Calculated properties

Task: estimate the r2SCAN+rVV10 result for AgInGa$_4$Te$_8$ (silver indium gallium telluride) (C2).
Answer: elastic modulus c$_{44}$ 26.4 GPa, elastic modulus c$_{55}$ 13.2 GPa, elastic modulus c$_{66}$ 26.7 GPa, elastic modulus c$_{15}$ 0.4 GPa, elastic modulus c$_{25}$ 0.1 GPa and elastic modulus c$_{35}$ -0.4 GPa

Task: estimate the r2SCAN+rVV10 result for the (010) surface of TiPtGe2 (Pmc21) (12.9 Å film) (remark: doubtful: it includes the strain energy of another functional's geometry).
Answer: γ$_{surf}$ 1.66 J/m²

Q: What does r2SCAN+U give for Co$_2$Ca$_3$Si$_4$O$_{14}$ (C2/c)?
A: The effective valence band density of states (300 K) is 3.8e+20 cm^-3, the energy separation to the next valence band of the same spin is 0.02 eV and the magnitude of the VBM offset between spin channels is 0.32 eV.

Q: What does DFT (r2SCAN) give for intermetallic Pt$_2$TiAl (Pmmn)?
A: The Pt–Al nearest-neighbor distance is 2.68 Å and the Pt–Ti nearest-neighbor distance is 2.72 Å.

Task: estimate the DFT (r2SCAN) result for IrCoFe$_2$ScY (Cm).
Answer: ΔE$_f$ -0.41 eV per atom

Q: What does DFT (PBEsol) give for In2S (P-3m1)?
A: The compression modulus is 24 GPa.

Task: estimate the DFT (r2SCAN) result for ScCoCuSi$_2$ (scandium cobalt copper silicide) (I-4m2).
Answer: Re ε$_r$ at 633 nm wavelength -1.4 and imaginary part of the dielectric function at 633 nm 17

Task: estimate the learned potential, on a structure that it relaxed and DFT didn't result for the (0001) surface plane of SrPd$_6$As$_4$ (strontium palladium arsenide) (P-6m2).
Answer: hydrogen adsorption energy predicted by a machine-learning interatomic potential on a structure optimised by the potential rather than by DFT -0.45 eV, E$_{ads}$ of CO (MLIP energy and geometry, no DFT relaxation) -1.04 eV and E$_{ads}$(H) − E$_{ads}$(CO) (ML potential energies and geometry, not DFT-relaxed) 0.58 eV

Q: What does DFT (r2SCAN) give for Hf2GaN (P63/mmc)?
A: The λ$_{ep}$ is 0.39, the partial λ of the lowest three phonon branches relative to λ$_{tot}$ is 28 %, the superconducting critical temperature T$_c$ is 0.29 K, the anisotropic superconducting transition temperature is 0.42 K, the superconducting transition temperature from the McMillan formula is 0.32 K and the superconducting transition temperature from the Allen–Dynes formula is 0.33 K.

Task: estimate the hybrid DFT (HSE06) result for intermetallic Mn$_7$CrCo (Fmm2).
Answer: calculated bandgap 0.00 eV

Q: What does DFT (r2SCAN) give for HfRuIrAl (F-43m) (remark: without LO-TO splitting)?
A: The maximum zone-center phonon frequency (no LO-TO splitting) is 283 cm-1.

Q: What does DFT (r2SCAN) give for CuAu2NiIn (P3m1) (on the lattice of CuAu2AgIn) (remark: without LO-TO splitting)?
A: The maximum zone-center phonon frequency (no LO-TO splitting) is 182 cm-1.

Q: What does r2SCAN+rVV10 give for Ba4GaAs4 (P42/nmc)?
A: The zz component of the Ba electric-field-gradient tensor in its principal axis system is -4.76 ×10²¹ V/m², the electric field gradient asymmetry η at the barium nucleus is 0.88, the Ba quadrupolar coupling constant C$_Q$ (absolute value) is 27.2 MHz, the highest ν$_{NQR}$(Ba) is 15.2 MHz, the zz component of the Ga electric-field-gradient tensor in its principal axis system is 0.79 ×10²¹ V/m² and the electric field gradient asymmetry η at the gallium nucleus is 0.00.

Q: What does DFT (r2SCAN) give for CrLa$_2$O$_2$Se$_2$ (P-1)?
A: The zz component of the La electric-field-gradient tensor in its principal axis system is 13.0 ×10²¹ V/m², the electric field gradient asymmetry η at the lanthanum nucleus is 0.82, the La quadrupolar coupling constant C$_Q$ (absolute value) is 64.7 MHz, the highest ν$_{NQR}$(La) is 12.9 MHz, the zz component of the Cr electric-field-gradient tensor in its principal axis system is 2.15 ×10²¹ V/m² and the electric field gradient asymmetry η at the chromium nucleus is 0.28.

Task: estimate the r2SCAN+rVV10 result for SnAu$_2$BaSeS$_3$ (P1).
Answer: zz component of the Ba electric-field-gradient tensor in its principal axis system -6.21 ×10²¹ V/m², electric field gradient asymmetry η at the barium nucleus 0.75, Ba quadrupolar coupling constant C$_Q$ (absolute value) 35.5 MHz, highest ν$_{NQR}$(Ba) 19.3 MHz, zz component of the Sn electric-field-gradient tensor in its principal axis system -1.74 ×10²¹ V/m² and electric field gradient asymmetry η at the tin nucleus 0.93

Q: What does DFT (r2SCAN) give for a H interstitial (H$_{i}$) in amorphous Zr$_2$Al$_2$O$_7$ (arithmetic mean over sites) (remark: the same calculation in HSE06 failed its lab check; a learned potential made the glass)?
A: The E(0/+) - E$_{VBM}$ is 3.68 eV, the E(-/0) - E$_{VBM}$ is 2.08 eV and the E(-/+) - E$_{VBM}$ is 2.88 eV.